Be₂GeSiAs₄ (C2, #5) by r²SCAN+rVV10 → ΔEf -0.27 eV per atom